First-principles data

According to PBE, from the optical spectrum, LiMg2Ga (Fm-3m) (wavelength: 250, thickness: 10) has an intraband plasma energy ħω_p of 4.49 eV.
At the r2SCAN+rVV10, from the optical spectrum level, YBH (Cmcm) shows an intraband plasma energy ħω_p of 4.50 eV.
At the r2SCAN, from the optical spectrum level, LuY3Te4 (Pm-3m) shows an intraband plasma energy ħω_p of 5.75 eV.
According to r2SCAN, from the optical spectrum, NaCuS4 (P2/m) has an intraband plasma energy ħω_p of 3.99 eV.